Calculated properties

Formula	Symmetry	Theory	Remark	Total magnetic moment per formula unit [μB]
Mn3SnP4O16	Pm	DFT (r2SCAN)	other calculations of this phase find no net moment	13.01
AgSb3	R-3m	r²SCAN+rVV10	-	0.00
NaLiF2	Pna21	DFT (r2SCAN)	-	0.00
CrNbO4	I41md	DFT (r2SCAN)	-	0.00
CoAs2O6	P-31m	DFT (r2SCAN)	-	0.00
BaRhCl6	R-3m	AM05	another spin order may be lower	0.53
Pa3Ge	I-42m	DFT (r2SCAN)	-	0.00
Y5Zn2	C2/c	DFT (r2SCAN)	the magnetic order is undecided	0.59
MnSi2	P4/mmm	DFT (r2SCAN)	-	0.00
Fe2(SeO3)3	P63/m	vdW-DF-cx	in its own antiferromagnetic order	0.00
ZnSm2Y	P4mm	HISS	another spin order may be lower	14.09
Ba2Ga	I4/mmm	r²SCAN+rVV10	-	0.1